Simulation summary

cadmium hafnium oxide (Cd2Hf3O8) (C2/m, No. 12) was studied in r2SCANh, where its volume of the unit cell equals 360.9 Å³, its number of formula units Z equals 2 and its volume per atom equals 13.88 Å³.
zirconium titanate (Pc, No. 7) was studied in DFT-PBE, where its conventional cell volume equals 134.5 Å³, its number of atoms in the cell equals 12 and its volume per atom equals 11.21 Å³.
NaBaCoH6 (F-43m) was studied in vdW-DF2, where its unit-cell volume (36 atoms) equals 459.0 Å³ and its volume per atom equals 12.75 Å³.
Sc4Hf3O12 (P-1) was studied in DFT-r2SCAN, where its volume of the conventional unit cell equals 220.8 Å³ and its number of atoms in the cell equals 19.
iron oxide (Fe8O9) (P-3, No. 147) was studied in r2SCAN+U, where its unit-cell volume equals 175.8 Å³ and its number of formula units Z equals 1.
Within DFT (LDA), cesium rubidium gold fluoride (CsRb2AuF4) (Imm2, No. 44) is found to have a volume of the conventional unit cell (Z = 2) of 318.5 Å³.
CaPd4Si2 (P42/mnm) was studied in DFT-r2SCAN, where its volume of the unit cell equals 228.6 Å³ and its number of formula units Z equals 2.
the Nd-Au-Sn compound Nd3Au6Sn5 (Pmmn, No. 59) was studied in DFT-r2SCAN, where its volume of the conventional unit cell equals 645.4 Å³ and its number of formula units Z equals 2.
ScCuH (P4/nmm) was studied in DFT-PBEsol, where its unit cell volume (Z = 2) equals 70.20 Å³.
Hg2As3Cl (C2/c) was studied in DFT-r2SCAN, where its conventional cell volume (Z = 4) equals 608.9 Å³.
Mn7NiSn (P3m1) was studied in DFT-r2SCAN, where its cell volume V equals 135.0 Å³ and its number of formula units Z equals 1.
Within DFT-PBEsol, tungsten cobalt germanide (WCoGe) (P6_3mc, No. 186) is found to have a volume of the conventional unit cell (6 atoms) of 79.67 Å³.
Within DFT-r2SCAN, iron platinum germanide (FePtGe2) (P2_1/m, No. 11) is found to have a unit cell volume of 120.4 Å³ and a number of formula units Z of 2.
Within rigid-ion Morse (force field), zinc zirconium oxide (Zn6ZrO8) (Fm-3m, No. 225) is found to have a conventional cell volume of 625.2 Å³, a number of atoms in the cell of 60 and a volume per atom of 10.42 Å³.
Within revTPSS, MgTi2C (P63/mmc) is found to have a conventional cell volume (Z = 2) of 122.0 Å³.
Os4CdB4Pb (Cmmm, No. 65) was studied in PET-OMat-S (machine-learned potential), where its cell volume V equals 259.6 Å³ and its number of atoms in the cell equals 20.
palladium platinum arsenide (PdPtAs4) (P2_1/c, No. 14) was studied in DFT (LDA), where its unit cell volume (Z = 2) equals 209.8 Å³.
Within AM05, AuCuHgSnS4 (I-4) is found to have a unit cell volume (16 atoms) of 358.1 Å³.
calcium rhodium phosphide (CaRhP) (I4_1md, No. 109) was studied in DFT-PBEsol, where its volume of the conventional unit cell equals 224.0 Å³ and its number of formula units Z equals 4.
Zn2TiGeO6 (R3) was studied in DFT-HSE06, where its unit cell volume (hexagonal axes) equals 294.6 Å³ and its number of atoms in the cell equals 30.
PbSn4Se5 (C2/m) was studied in PET-MAD-S 1.6 (machine-learned potential), where its volume of the unit cell equals 557.3 Å³ and its number of atoms in the cell equals 20.
B2 BeTi was studied in DFT-r2SCAN, where its volume of the unit cell equals 25.12 Å³ and its number of atoms in the cell equals 2.
Within DFT-PBEsol, the Ag-Cu-Au compound Ag5Cu2Au (Amm2, No. 38) is found to have a cell volume of 498.2 Å³, a number of atoms in the cell of 32 and a volume per atom of 15.57 Å³.
Within DFT-PBEsol, potassium tungsten oxide (KWO3) (Pm-3m, No. 221) is found to have a conventional cell volume of 60.06 Å³, a number of atoms in the cell of 5 and a volume per atom of 12.01 Å³.